Computed values

* Li6 Mn2 N2 O1 S1 (space group #99): r2SCAN meta-GGA cell volume (12 atoms) 128.9 Å³
* In3 K2 Mg5 (space group #139): r2SCAN meta-GGA cell volume (20 atoms) 579.2 Å³, volume per atom 28.96 Å³
* Gd1 Nb1 O6 Ti1 (space group #30): r2SCAN meta-GGA cell volume (Z = 4) 431.3 Å³
* Hf2Zr2N3 (space group R3m): DFT (PBE) cell volume (hexagonal axes, Z = 3) 287.0 Å³
* Bi1 Cs2 I6 Tl1 (space group #12): r2SCAN+rVV10 cell volume (Z = 2) 952.0 Å³
* Ga1 In3 Se4 (space group #156): PBE+D3(BJ) cell volume 225.6 Å³, number of atoms in the cell 8
* ζ-Nb2O5: HSE06 hybrid DFT cell volume (Z = 4) 337.1 Å³
* C1 Ge8 Si1 (space group #160): PET-OMAD-S (machine-learned potential) cell volume (hexagonal axes, Z = 3) 605.9 Å³, volume per atom 20.20 Å³